Simulation summary

compound & space group & case & method & remark & result \\
\hline
rhombohedral LiAl2TaO6 & R-3 & - & BEEF-vdW & - & formation energy -2.81 eV/atom \\
trigonal PbAcTaO6 & P-31c & - & r2SCAN & - & electron density of states mass 0.70 m_e; effective density of conduction states at 300 K 1.5e+19 per cm³; distance to the next conduction band 0.08 eV; hole mass 5.4 m_e; hole density of states mass 9.0 m_e; effective density of valence states at 300 K 6.8e+20 per cm³ \\
A-site ordered spinel LiGaCr4O8 & - & - & r²SCAN+U & - & shear modulus 82 GPa; Young's modulus 212 GPa \\
orthorhombic Nb2TaVGe2 & Immm & same cell size and shape as Hf2TaVGe2 & HSE06 & - & density of states within about 0.2 eV of the Fermi level 0.489 states/eV per atom \\
rhombohedral ordered Mg0.5Cd0.5O & R3m & - & r2SCAN & - & shear modulus 29.9 GPa; Young's modulus 82.4 GPa; Poisson ratio 0.38; density 5.02 g/cm³; hydrostatic bulk modulus 110 GPa; universal anisotropy index 2.6 \\
silicon-carbon glass (46 at.% Si and 54 at.% C, ρ = 2.441 g/cm³) & - & - & r²SCAN+rVV10 & a learned potential made the glass & Young's modulus 216.210 GPa; mean bond length 1.904 Å; formation energy 0.335 eV/atom; pressure -10.303 GPa \\
rock-salt NbC & - & Al_Nb, 1 in every 27 substituted & r2SCAN & - & density of states within about 0.4 eV of the Fermi level 0.344 states/eV per atom \\
Ca2ZrTiSi2O10 & P-1 & La on Ca's site, in the growth that favours it most & r²SCAN with HSE06 band edges & further charges may be stable & formation energy with Fermi level in mid gap -1.19 eV \\
In4AlAs5 & R3m & - & OFR2 & - & theoretical smallest direct gap 0.208 eV \\
rhombohedral NaZrS2 & R-3m & - & r2SCAN & metallic, and in good metals electrons carry most of the heat & bulk over shear modulus 1.57; longitudinal sound speed 5.67 km/s; transverse sound speed 3.33 km/s; mean sound speed 3.69 km/s; Debye temperature 406 K; minimum lattice thermal conductivity 0.94 W/(m K) \\
cubic ordered Cd0.75Zn0.25S & P-43m & conduction electrons & HSE06 + spin-orbit coupling & - & Seebeck coefficient at 600 K (doping 1e+18 per cm³) -364 μV/K; Seebeck coefficient at 600 K (doping 1e+19 per cm³) -179 μV/K; Seebeck coefficient at 600 K (doping 1e+20 per cm³) -56 μV/K \\
monoclinic Cu2ZnSiTe2S2 & C2 & Al_Si, under the most favorable growth conditions for the defect & r²SCAN with HSE06 band edges & - & formation energy with Fermi level in mid gap 0.17 eV \\
rhombohedral Zr2NbMoC4 & R3m & - & r2SCAN & - & nearest neighbours (Mo–C) 2.21 Å; nearest neighbours (Nb–C) 2.24 Å; nearest neighbours (Zr–C) 2.32 Å \\
cubic Cd3BeSe4 & P-43m & (210) face, outermost layer Se, subsurface 2 Cd, from the bulk band edges & HSE06 & - & surface electron affinity 4.32 eV \\
tetragonal Ti2RhIn & P4/mmm & - & r2SCAN & - & interband ε2 (3 eV) 18; interband ε2 (5 eV) 15 \\
TiSn3O8 & C222 & - & r2SCAN & - & highest zone-centre vibration of the computed cell 789.3 cm⁻¹; energy of mixing from TiO2 and SnO2 in the I41/amd structure 16.95 meV/atom \\
rhombohedral MgPdO3 & R-3 & wavelength: 193 & HSE06 with independent particles, at long wavelengths & - & long-wave refractive index by independent particles on HSE06's bands 2.43; long-wave birefringence by independent particles on HSE06's bands 0.067 \\
tetragonal Rh3Ir2Cu & P4/mmm & - & r2SCAN & - & mean Bader basin volume (Rh) 13.7 Å³; mean Bader basin volume (Ir) 14.7 Å³; mean Bader basin volume (Cu) 10.9 Å³ \\
Cs2TaSeBr5 & I4mm & - & r²SCAN+rVV10 & - & theoretical least direct gap 1.93 eV; theoretical band gap with spin-orbit coupling 1.78 eV \\
monoclinic Tl3YAc2S6 & C2/m & - & r²SCAN+rVV10 & - & electron mass (at 9° from a) 0.60 m_e; electron mass (along b) 0.89 m_e; electron mass (at 9° from the normal to the ab plane) 2.0 m_e \\
orthorhombic TaNb2In & Cmmm & - & r2SCAN & - & states at the Fermi level 0.83 per eV per atom \\
hexagonal Ca2Mg3Cu & P63/mmc & - & r2SCAN & - & mean Bader basin volume (Ca) 17.4 Å³; mean Bader basin volume (Mg) 22.6 Å³; mean Bader basin volume (Cu) 47.2 Å³ \\
monoclinic LiPbPuO5 & C2/c & - & r²SCAN+U & - & largest spin moment within a sphere 1.10 μB; mean spin splitting in the top 1 eV of filled states 0.030 eV; mean spin splitting in the bottom 1 eV of empty states 0.023 eV; best other order less best altermagnet -0.2 meV per magnetic atom \\
orthorhombic CsBa2TaO5 & Immm & - & PBEsol & - & volume 17.8 Å³/atom \\